Simulation summary

Compound	Space group	Theory	Result
ZnTe	F-43m	PET-MAD-S 1.6 (machine-learned potential)	unit cell volume (8 atoms) 228.3 Å³; volume per atom 28.53 Å³
CrFePtNi	P4mm	DFT (PBE)	unit cell volume (4 atoms) 50.46 Å³
AlCl3	C2/m	DFT (PBE)	unit cell volume 427.2 Å³; number of atoms in the cell 16; volume per atom 26.70 Å³
MgBeTeS	R3m	r2SCAN+rVV10	unit cell volume (hexagonal axes) 272.3 Å³; number of atoms in the cell 12
ZrMoS4	Cm	rVV10	unit cell volume 243.1 Å³; number of formula units Z 2
Ba5Ru6O24	P-1	DFT (r2SCAN)	unit cell volume 1236 Å³; number of formula units Z 2
Ga2Al3P5	R3m	GFN1-xTB (tight binding)	unit cell volume (hexagonal axes) 654.3 Å³; number of formula units Z 3
SrLa2Re4O12	R3	hybrid DFT (HSE06)	unit cell volume (hexagonal axes, 171 atoms) 2298 Å³
CsKPdC2	P3m1	hybrid DFT (HSE06)	unit cell volume 136.9 Å³; number of formula units Z 1
TiCuSi	I4/mmm	DFT (r2SCAN)	unit cell volume (Z = 4) 164.5 Å³
Cd3SeTe2	I-4m2	DFT (PBEsol)	unit cell volume (Z = 2) 385.7 Å³
Li2HfWO6	R3	PET-OMat-S+D3(BJ) (machine-learned potential)	unit cell volume (hexagonal axes) 321.7 Å³; number of atoms in the cell 30
GdGeSn	I-4m2	DFT (PBE)	unit cell volume (Z = 4) 311.6 Å³
YCuS2	P3m1	r2SCAN+rVV10	unit cell volume 80.00 Å³; number of formula units Z 1; volume per atom 20.00 Å³
HgMnH6	C2/m	r2SCAN+rVV10	unit cell volume 161.6 Å³; number of formula units Z 2
Hg2Ti4N3	P-3m1	DFT (r2SCAN)	unit cell volume (9 atoms) 115.0 Å³